DFT results

Q: What does r²SCAN+D3(BJ) give for Ti3VAl2N2 in P3m1?
A: The density of states within about 0.2 eV of the Fermi level is 0.512 states/eV per atom.

Task: estimate the r²SCAN+D3(BJ) result for Ca3AlN in Pm-3m (keeping the Ca3GaN lattice).
Answer: density of states within about 0.2 eV of the Fermi level 0.640 states/eV per atom

Q: What does DFT-PBEsol give for FeNi2HgN in P4/mmm (remark: doubtful: two programs disagree under PBEsol)?
A: The density of states within about 0.2 eV of the Fermi level is 0.877 states/eV per atom and the spin polarisation near the Fermi level is -37.12 %.

Task: estimate the DFT-r2SCAN result for FeCo4Cu3 in Pmmm ((100) in-plane biaxial strain of +2%).
Answer: density of states within about 0.2 eV of the Fermi level 0.532 states/eV per atom, spin polarisation near the Fermi level -57.05 % and largest spin moment on one atom 3.117 μB

Q: What does DFT-r2SCAN give for the (10-10) Os2B3 surface in P6_3/mmc (10.1 Å slab)?
A: The density of states within about 0.2 eV of the Fermi level is 0.252 states/eV per atom.

Task: estimate the DFT-HSE06 result for the (001) VMo2 surface in C2/m (13.1 Å slab).
Answer: density of states within about 0.2 eV of the Fermi level 0.545 states/eV per atom

Task: estimate the DFT-r2SCAN result for Sr4CaCu in P4/mmm (remark: doubtful).
Answer: density of states within about 0.2 eV of the Fermi level 1.074 states/eV per atom

Q: What does r²SCAN+rVV10 give for the (11-20) Zr2NiP2 surface in P6_3/mmc (5.6 Å slab)?
A: The density of states within about 0.2 eV of the Fermi level is 0.545 states/eV per atom.

Task: estimate the DFT (LDA) result for a (001) thin film of Sc2Zr2N3 (~11 Å thick, indexed on the ordered crystal's axes, outermost Zr replaced by Hf).
Answer: density of states within about 0.2 eV of the Fermi level 0.539 states/eV per atom

Task: estimate the optPBE-vdW result for the (100) CaAu2GaAl surface in P4/nmm (8.6 Å slab) (remark: doubtful).
Answer: density of states within about 0.2 eV of the Fermi level 0.403 states/eV per atom

Q: What does DFT-PBEsol give for InGa4N3Sb2 in Imm2?
A: The density of states within about 0.2 eV of the Fermi level is 0.304 states/eV per atom.

Task: estimate the DFT-r2SCAN result for K3ZnF6 in P-1 ((001) in-plane biaxial strain of -3%) (remark: doubtful: a missing or small moment may come from starting with too little spin, or none).
Answer: density of states within about 0.2 eV of the Fermi level 0.996 states/eV per atom

Q: What does r²SCAN+D3(BJ) give for osmium hexafluoride in P-31m?
A: The density of states within about 0.2 eV of the Fermi level is 0.870 states/eV per atom, the spin polarisation near the Fermi level is 100 % and the largest spin moment on one atom is 1.511 μB.

Q: What does DFT-HSE06 give for Co4GaAlSn2 in Pmmm?
A: The density of states within about 0.2 eV of the Fermi level is 0.235 states/eV per atom, the spin polarisation near the Fermi level is -17.61 % and the largest spin moment on one atom is 1.113 μB.

Q: What does DFT (LDA) give for In3AuAl3Ge2 in P-62m ((10-10) in-plane biaxial strain of -1.2%) (remark: doubtful)?
A: The density of states within about 0.2 eV of the Fermi level is 0.358 states/eV per atom.

Task: estimate the revTPSS result for In3GaTe4 in Pmmm (-2.4% uniaxial strain along [010]).
Answer: density of states within about 0.2 eV of the Fermi level 0.432 states/eV per atom

Q: What does r²SCAN+D3(BJ) give for Sn3SSe3Te2 in P3m1?
A: The density of states within about 0.2 eV of the Fermi level is 0.206 states/eV per atom.

Task: estimate the N12 result for Si5Ge2Sn3 in Imm2.
Answer: density of states within about 0.2 eV of the Fermi level 0.037 states/eV per atom

Q: What does SOGGA give for MoCo5 in Cmmm?
A: The density of states within about 0.2 eV of the Fermi level is 1.293 states/eV per atom, the spin polarisation near the Fermi level is -27.67 % and the largest spin moment on one atom is 1.160 μB.

Q: What does DFT-r2SCAN give for AuInSn in P4_2/mmc?
A: The density of states within about 0.2 eV of the Fermi level is 0.319 states/eV per atom, the Drude plasma energy (mean over directions) is 6.543 eV, the Drude plasma energy (in the basal plane) is 6.646 eV, the Drude plasma energy (along c) is 6.331 eV, the resistivity times mean free path, ρλ (mean over directions) is 13.19 10⁻¹⁶ Ω m² and the resistivity times mean free path, ρλ (in the basal plane) is 12.82 10⁻¹⁶ Ω m².

Q: What does DFT-r2SCAN give for Lu3O in P63/mcm (+1.6% biaxial strain in the (10-10) plane)?
A: The density of states within about 0.2 eV of the Fermi level is 0.823 states/eV per atom and the mean in-plane stress, positive in tension is 2.265 GPa.

Q: What does r²SCAN+D3(BJ) give for the (11-20) V2AlN surface in P6_3/mmc (7.1 Å slab)?
A: The density of states within about 0.2 eV of the Fermi level is 0.723 states/eV per atom.

Q: What does DFT-PBEsol give for PdPt2Sb2 in R-3m (+1% uniaxial strain along [11-20])?
A: The density of states within about 0.2 eV of the Fermi level is 0.367 states/eV per atom, the energy relative to the unstrained cell is 0.362 meV/atom and the uniaxial stress, positive in tension is 0.588 GPa.

Q: What does DFT (LDA) give for Pt3Cu in P6_3/mmc?
A: The density of states within about 0.2 eV of the Fermi level is 0.904 states/eV per atom.

Task: estimate the vdW-DF3-opt1 result for Zr3Rh2Ga4 in P-6.
Answer: density of states within about 0.2 eV of the Fermi level 0.372 states/eV per atom

Q: What does DFT-PBEsol give for the (110) HfPd4Au4 surface in I4/mmm (12.2 Å slab)?
A: The density of states within about 0.2 eV of the Fermi level is 0.302 states/eV per atom.

Task: estimate the GAM result for Fe5CoNi in Cm (-4.5% biaxial strain in the (100) plane).
Answer: density of states within about 0.2 eV of the Fermi level 0.778 states/eV per atom, spin polarisation near the Fermi level -65.99 %, largest spin moment on one atom 2.894 μB, energy relative to the unstrained cell 41.02 meV/atom and mean in-plane stress, positive in tension -10.75 GPa

Task: estimate the r²SCAN+D3(BJ) result for Ta2Te2Se in C2/m.
Answer: density of states within about 0.2 eV of the Fermi level 0.350 states/eV per atom

Q: What does r²SCAN-L give for NaFeP in P4/nmm (at 3 GPa)?
A: The density of states within about 0.2 eV of the Fermi level is 0.415 states/eV per atom.

Q: What does DFT-PBEsol give for PdInNiSn2 in P3m1?
A: The density of states within about 0.2 eV of the Fermi level is 0.544 states/eV per atom, the shear modulus (Hill average) is 20.60 GPa, the Young's modulus (Hill average) is 57.91 GPa, the elastic constant C11 is 125.5 GPa, the elastic constant C12 is 94.95 GPa and the elastic constant C13 is 84.92 GPa.

Q: What does DFT-PBEsol give for Pd2NiSi2 in P3m1?
A: The density of states within about 0.2 eV of the Fermi level is 0.679 states/eV per atom.

Task: estimate the DFT-r2SCAN result for Ge3Si6C in R3m.
Answer: density of states within about 0.2 eV of the Fermi level 0.046 states/eV per atom